DFT results

crystal & method & remark & result \\
\hline
Hg$_{0.1875}$Cd$_{0.8125}$Se$_{0.875}$Te$_{0.125}$/Al$_{x}$Ga$_{1-x}$Sb (x = 0.8125) interface on GaSb(110) & HSE06 + SOC & - & valence-band edge of Hg$_{0.1875}$Cd$_{0.8125}$Se$_{0.875}$Te$_{0.125}$ above that of Al$_{0.8125}$Ga$_{0.1875}$Sb -0.934 eV; calculated band gap of Hg$_{0.1875}$Cd$_{0.8125}$Se$_{0.875}$Te$_{0.125}$ 0.912 eV; calculated band gap of Al$_{0.8125}$Ga$_{0.1875}$Sb 1.359 eV \\
PbTiO$_{3}$/Sr$_{x}$Pb$_{1-x}$TiO$_{3}$ (x = 0.5) interface on SrTiO$_{3}$(001) & a dielectric-dependent hybrid + SOC & - & valence-band edge of PbTiO$_{3}$ above that of Sr$_{0.5}$Pb$_{0.5}$TiO$_{3}$ 0.052 eV; calculated band gap of PbTiO$_{3}$ 2.410 eV; calculated band gap of Sr$_{0.5}$Pb$_{0.5}$TiO$_{3}$ 2.535 eV \\
Ba$_{x}$Sr$_{1-x}$HfO$_{3}$ (x = 0.5)/YLuO$_{3}$ interface on Ba$_{0.5}$Sr$_{0.5}$HfO$_{3}$(001) & a dielectric-dependent hybrid + SOC & - & valence-band edge of Ba$_{0.5}$Sr$_{0.5}$HfO$_{3}$ above that of YLuO$_{3}$ -0.695 eV; calculated band gap of Ba$_{0.5}$Sr$_{0.5}$HfO$_{3}$ 6.000 eV; calculated band gap of YLuO$_{3}$ 6.218 eV \\
SrSnO3/CaZrO3 on PrScO3(001) & a dielectric-dependent hybrid + SOC & - & valence-band edge of SrSnO$_{3}$ above that of CaZrO$_{3}$ -0.201 eV; calculated band gap of SrSnO$_{3}$ 4.331 eV; calculated band gap of CaZrO$_{3}$ 6.118 eV \\
YScO$_{3}$/K$_{x}$Na$_{1-x}$TaO$_{3}$ (x = 0.5) interface on K$_{0.5}$Na$_{0.5}$TaO$_{3}$(001) & a dielectric-dependent hybrid + SOC & - & valence-band edge of YScO$_{3}$ above that of K$_{0.5}$Na$_{0.5}$TaO$_{3}$ 0.134 eV; calculated band gap of YScO$_{3}$ 6.735 eV; calculated band gap of K$_{0.5}$Na$_{0.5}$TaO$_{3}$ 3.946 eV \\
β-(Al$_{x}$Ga$_{1-x}$)$_{2}$O$_{3}$ (x = 0.375)/β-AlIn$_{x}$Ga$_{1-x}$O$_{3}$ (x = 0.25) interface on β-Ga$_{2}$O$_{3}$($\bar{2}$01) & a dielectric-dependent hybrid + SOC & this method failed a lab check: barrier for holes & valence-band edge of β-Al$_{0.75}$Ga$_{1.25}$O$_{3}$ above that of β-AlIn$_{0.25}$Ga$_{0.75}$O$_{3}$ -0.059 eV \\
Cd$_{0.125}$Mg$_{0.875}$S$_{0.9375}$Se$_{0.0625}$/Al$_{0.1875}$Ga$_{0.8125}$As$_{0.75}$P$_{0.25}$ interface on GaAs(110) & HSE06 + SOC & - & valence-band edge of Cd$_{0.125}$Mg$_{0.875}$S$_{0.9375}$Se$_{0.0625}$ above that of Al$_{0.1875}$Ga$_{0.8125}$As$_{0.75}$P$_{0.25}$ -2.140 eV; calculated band gap of Cd$_{0.125}$Mg$_{0.875}$S$_{0.9375}$Se$_{0.0625}$ 3.962 eV; calculated band gap of Al$_{0.1875}$Ga$_{0.8125}$As$_{0.75}$P$_{0.25}$ 1.692 eV \\
β-AlIn$_{x}$Ga$_{1-x}$O$_{3}$ (x = 0.25)/β-Ga$_{2}$O$_{3}$ interface on β-Ga$_{2}$O$_{3}$(001) & a dielectric-dependent hybrid + SOC & this method failed a lab check: barrier for holes & valence-band edge of β-AlIn$_{0.25}$Ga$_{0.75}$O$_{3}$ above that of β-Ga$_{2}$O$_{3}$ -0.138 eV \\
β-Al$_{0.5}$In$_{0.25}$Ga$_{1.25}$O$_{3}$/β-(Al$_{x}$Ga$_{1-x}$)$_{2}$O$_{3}$ (x = 0.125) interface on β-Al$_{0.5}$In$_{0.25}$Ga$_{1.25}$O$_{3}$(001) & a dielectric-dependent hybrid + SOC & this method failed a lab check: barrier for holes & valence-band edge of β-Al$_{0.5}$In$_{0.25}$Ga$_{1.25}$O$_{3}$ above that of β-Al$_{0.25}$Ga$_{1.75}$O$_{3}$ 0.064 eV \\
GaN/In$_{0.1875}$Al$_{0.125}$Ga$_{0.6875}$N interface on GaN(10$\bar{1}$0) & HSE06 + SOC & this method failed a lab check: barrier for holes & valence-band edge of GaN above that of In$_{0.1875}$Al$_{0.125}$Ga$_{0.6875}$N -0.111 eV \\